GeP2S3Y6 (space group C2/m, #12) by r²SCAN -> product of resistivity and electron mean free path along the least favourable axis 24.4 ×10⁻¹⁶ Ω m²
Ca2LiNSe (space group P4/mmm, #123) by r²SCAN -> harmonic mean of the directional hole effective masses 0.457 m_e
AuInYb (space group P-62m, #189), isolated Ge impurity by r²SCAN (remark: it replaces Au; with a chemical potential of -1.16 eV for the replaced atom) -> solution energy referenced to the solute's elemental chemical potential -0.82 eV
Al7La (space group Fm-3m, #225) by r²SCAN -> computed band gap 0.00 eV
film of tetragonal SrHBr(001) on orthorhombic CaNb2O4(100) by r²SCAN+rVV10 -> separation work 0.33 J m-2, minimum interfacial distance 2.80 Å, interface dipole potential -0.20 eV
CuInSiSe4 (space group I-4) by LDA -> electron effective mass m* 0.15 m_e
Br6Cs3RbTl2 (space group C2/m, #12) by r²SCAN+rVV10 -> E_above_hull 40 meV/atom, atomization energy per atom 3.04 eV/atom, D_calc 4.54 g/cm3, ΔE_f with SOC -1.609 eV/atom
Hf2ZrTiN4 (space group Pmm2) by r²SCAN -> V/N 11.3 Å³ per atom
LiLaSi (space group P-62m) by r²SCAN -> computed band gap 0.00 eV
TiAuZn2 (space group F-43m) by GGA-PBEsol -> electronic DOS in a window of about ±0.2 eV centered on the Fermi energy 0.496 states/eV per atom, ⟨v_F⟩ 4.042 10⁵ m/s, Hill-averaged shear modulus G_H 29.81 GPa, VRH Young's modulus 83.41 GPa, elastic stiffness constant C11 145.7 GPa, elastic stiffness constant C12 134.2 GPa
Al2Cu2Se3Te (space group C2, #5), cobalt on the copper site by r²SCAN with HSE06 band edges (remark: further charges may be stable) -> zero-phonon line energy E_ZPL for capture of an electron by the defect with charge +1 1.18 eV, relaxation energy E_rel (electron capture, initial charge +1) 0.18 eV, mean phonon energy E_ph for capture of an electron by the +1 charge state 29 meV, Huang–Rhys factor S (lower bound, electron capture, q = +1) 6.2, classical barrier for electron capture by multiphonon emission at a center of charge +1 1.43 eV, PL peak position for radiative electron capture by the +1 charge state 1.01 eV
C6Hf5Nb(10-14) surface (space group P-3m1, #164) by r²SCAN -> surface energy 1.76 J m-2